First-principles data

The point defect Ge_{Al} (site 1 of 2) in dhcp aluminum (+2% (0001) epitaxial strain, dopant fraction 1/36) was studied in DFT (PBE), where its DOS within ~0.4 eV of E_F equals 0.413 states/eV per atom.